First-principles data

| Compound | Space group | Functional | Remark | Single-layer ionisation potential [eV] | Electron affinity of an isolated layer [eV] | Overall nucleus-to-nucleus thickness of the 2D sheet [Å] | Single-layer strain on separation from the parent crystal [%] | Interlayer distance in the bulk crystal [Å] | Nearest atom-pair distance across the interlayer gap [Å] |
|---|---|---|---|---|---|---|---|---|---|
| WO<sub>2</sub>F<sub>2</sub> | Pmc2<sub>1</sub> | r2SCAN+rVV10 | The exfoliation energy lies outside the usual range, so it may be wrong | 9.13 | 6.28 | 3.61 | 0.0 | 6.46 | 2.84 |
| SnSeS | C2/m | r2SCAN+rVV10 | - | 6.49 | 5.20 | 3.20 | -0.2 | 6.20 | 3.77 |
| indium tin selenide (InSnSe<sub>3</sub>) | P-31m | r2SCAN+rVV10 | - | 5.96 | 4.71 | 3.61 | 0.0 | 6.96 | 3.79 |